DFT results

Measurements on EuB6 (Pm-3m) find a = 4.186 Å (CaB6 type, 300 K). Calculations on EuB6 (Pm-3m) with HSEsol yield an a-axis length of 4.146 angstrom.

Calculations on TaNiZn (P-62m) with r2SCAN yield an interband ε_2 at 3 eV of 22 and an interband ε_2 at 5 eV of 9.5.

Experiment gives SiC (6H, P63mc) a thermal conductivity of 4.9 W/(cm K) (293 K, doping 1e17 cm-3). Experiment gives unstrained SiC (4H, P63mc) a thermal conductivity of 345 W/(m K) (single crystal, along c, 300 K, semi-insulating). Experiment gives unstrained SiC (α, P63mc) a thermal conductivity of 490 W/(m K) (in the basal plane). Calculations on 2H-SiC (P63mc) (+0.75% biaxial strain in the (11-20) plane) with PET-OMAD-S (machine-learned potential) yield an isotropic average of the lattice thermal conductivity tensor at 300 K of 430.6 W/m·K, a 300 K lattice thermal conductivity (LTC) transverse to the c axis of 458.5 W/m·K, a c-axis component of the lattice thermal conductivity tensor at 300 K of 374.9 W/m·K and a mean κ_lat of the monoisotopic crystal at T = 300 K of 483.6 W/m·K.

Calculations on P42/nmc HgI2(001) on P-4m2 InGaAs2(100) [zincblende (110)] with r2SCAN+rVV10 yield a work of interfacial separation of 0.19 J/m2, a minimum distance across the interface d_min of 3.68 angstrom and an interfacial dipole of 0.00 eV.

Calculations on Mg4MnN4 (P-1, triclinic) with r2SCAN yield an electron DOS effective mass of 3.2 m₀, a N_c at 300 K of 1.4e+20 cm^-3, a ΔE to next CB (same spin) of 0.23 eV, a hole effective mass of 1.6 m₀, a m_h* (DOS) of 4.0 m₀ and a 300 K effective density of valence-band states N_V of 2e+20 cm^-3.

Calculations on a-Ta–Ba–O (20.7 at.% Ta, 13.8 at.% Ba and 65.5 at.% O) with r2SCAN+rVV10 (remark: a learned potential made the glass) yield a high-frequency dielectric constant of 3.57 and an ε_static of 14.7.

Calculations on Br6HgSrTl2 (R3, rhombohedral) with r2SCAN+rVV10 yield a formation energy relative to the convex hull of 80 meV per atom, a cohesive energy per atom of 2.84 eV/atom, a ρ of 5.61 g/cm³ and a spin-orbit-corrected formation energy per atom of -1.170 eV/atom.

With PET-OMat-S (machine-learned potential), we obtain for BNi2Rh4Ti2 (I4/mmm, tetragonal) a ΔE_f of -0.63 eV/atom.

With LDA, we obtain for FeNi7 (P-6m2, hexagonal) a bulk modulus B_0 of 250 GPa.

Calculations on Mg2Rh3W (P4/mmm, tetragonal) with SOGGA (remark: without LO-TO splitting) yield a highest Γ-point phonon frequency of 313 cm-1.

Calculations on Sn_Al (site 2 of 4) in Al8Hf3W (R3m, rhombohedral) (on 1 of 32 sublattice sites) with PBEsol yield a substitutional energy of 1.37 eV.

With r2SCAN, we obtain for Al5MnNi6 (Cmmm, orthorhombic) a distance between the nearest nickel and aluminum atoms of 2.46 angstrom and a distance between the nearest manganese and nickel atoms of 2.50 angstrom.

With HSE06, we obtain for Mo_S in 2H-MoS2 a (+/0) level relative to the valence band maximum of 0.94 eV and a (+/0) level's depth below the conduction band minimum of 0.53 eV.

With r2SCAN, we obtain for Ca2Ag2In3 (C2/m) (remark: metallic, and in good metals electrons carry most of the heat) a B/G ratio of 2.17, a longitudinal sound velocity v_L of 3.71 km s⁻¹, a S-wave velocity V_S of 1.98 km s⁻¹, a mean sound speed of 2.22 km s⁻¹, a Debye characteristic temperature of 227 K and a glass limit of κ_lat of 0.50 W/m·K.

Calculations on a BBaCuGdO5(100) slab (P4bm, tetragonal) with r2SCAN (remark: may be polar) yield an E_surf of 1.72 J/m2.

With r2SCAN, we obtain for As3Pt4Sr2 (I-4m2, tetragonal) a bulk resistivity times mean free path along the axis where the product is largest of 68.8 ×10⁻¹⁶ Ω m².